DFT results

formula & symmetry & theory & p-type doping limit relative to the valence band maximum [eV] & n-type doping limit below the conduction band minimum [eV] & larger of the doping-limit offsets E$_C$ − E$_{lim}$(n) and E$_{lim}$(p) − E$_V$ [eV] \\
\hline
beta-GaS & P63/mmc & the study of doping limits (r2SCAN+rVV10, against HSE06's band edges) & -0.45 & -0.31 & -0.31 \\